Within PBEsol, Au<sub>12</sub>InSb<sub>3</sub> [Fmm2, orthorhombic] is found to have a conventional cell volume (64 atoms) of 1190 Å³ and a volume per atom of 18.60 Å³.

Within LDA, Ir3Rh [Pm-3m] is found to have a volume of the conventional unit cell (Z = 1) of 55.15 Å³.

Within r2SCAN, CaSc2S4 [Cmcm] is found to have a volume of the unit cell of 582.1 Å³ and a number of atoms in the cell of 28.

Be<sub>2</sub>(BO<sub>3</sub>)F [R32, rhombohedral] was studied in r2SCAN, where its unit-cell volume (hexagonal axes) equals 212.7 Å³ and its number of formula units Z equals 3.

Ta2NbC3 [I4/mmm] was studied in PBEsol, where its unit cell volume (Z = 2) equals 131.5 Å³.

Cd<sub>2</sub>ScBiO<sub>6</sub> [R3, rhombohedral] was studied in MACE-MPA-0 (machine-learned potential), where its unit-cell volume (hexagonal axes) equals 404.5 Å³, its number of atoms in the cell equals 30 and its volume per atom equals 13.48 Å³.

Mo<sub>2</sub>SSe<sub>2</sub>Te [C2/m, monoclinic] was studied in HSE06+D3, where its volume of the conventional unit cell equals 498.7 Å³, its number of formula units Z equals 4 and its volume per atom equals 20.78 Å³.

VRh2 [Pnma] was studied in PBEsol, where its unit cell volume equals 160.7 Å³, its number of atoms in the cell equals 12 and its volume per atom equals 13.39 Å³.

Sr<sub>2</sub>Ca<sub>2</sub>SiGe [Imma, orthorhombic] was studied in MACE-MPA-0 (machine-learned potential), where its cell volume V equals 751.5 Å³ and its number of formula units Z equals 4.

Fe<sub>3</sub>RhPt<sub>2</sub> [P3m1, trigonal] was studied in r2SCAN, where its unit cell volume (Z = 1) equals 82.73 Å³ and its volume per atom equals 13.79 Å³.

Within PET-OMat-S (machine-learned potential), Ru2IrNiAl4 [Pmm2] is found to have a unit cell volume (Z = 1) of 105.9 Å³ and a volume per atom of 13.24 Å³.

SrTiO<sub>3</sub> (strontium titanate) [Amm2, orthorhombic] was studied in MACE-MPA-0 (machine-learned potential), where its cell volume equals 123.6 Å³, its number of atoms in the cell equals 10 and its volume per atom equals 12.36 Å³.

Within rev-vdW-DF2, Lu2Se3 [R-3m] is found to have a unit-cell volume (hexagonal axes, 15 atoms) of 423.1 Å³ and a volume per atom of 28.21 Å³.

NpAsSe [P21/m] was studied in r2SCAN, where its unit cell volume (Z = 2) equals 142.0 Å³.

Within PET-OMat-S (machine-learned potential), V<sub>9</sub>W<sub>2</sub> [C2/m, monoclinic] is found to have a volume of the conventional unit cell of 306.4 Å³, a number of atoms in the cell of 22 and a volume per atom of 13.93 Å³.

Within r2SCAN, SrAlSi [P-6m2] is found to have a conventional cell volume of 74.78 Å³ and a number of formula units Z of 1.

Within PBE, Cr<sub>3</sub>CN<sub>2</sub> [R-3m, rhombohedral] is found to have a unit cell volume (hexagonal axes) of 146.2 Å³, a number of atoms in the cell of 18 and a volume per atom of 8.120 Å³.

Within PBE+D2, wurtzite GaP [P63mc] is found to have a unit cell volume of 79.39 Å³, a number of atoms in the cell of 4 and a volume per atom of 19.85 Å³.

Within r2SCAN, Pd3Tl2P [Cmcm] is found to have a conventional cell volume of 451.9 Å³ and a number of formula units Z of 4.

Within MACE-MPA-0 (machine-learned potential), La<sub>5</sub>TaNbO<sub>12</sub> [C2, monoclinic] is found to have a unit-cell volume (38 atoms) of 599.2 Å³ and a volume per atom of 15.77 Å³.

Na<sub>2</sub>InRhCl<sub>6</sub> [R3, rhombohedral] was studied in HSE06, where its unit cell volume (hexagonal axes, 30 atoms) equals 785.2 Å³.

Within PBE, Mn<sub>2</sub>(OH)<sub>3</sub>Br [P1, triclinic] is found to have a unit cell volume of 272.0 Å³ and a number of atoms in the cell of 18.

HgZnSiO<sub>4</sub> [I-4, tetragonal] was studied in r2SCAN, where its cell volume (14 atoms) equals 197.7 Å³ and its volume per atom equals 14.12 Å³.

Within PBEsol, LaLu<sub>2</sub>NiAl<sub>3</sub>Ge<sub>2</sub> [Amm2, orthorhombic] is found to have a unit-cell volume of 343.1 Å³ and a number of atoms in the cell of 18.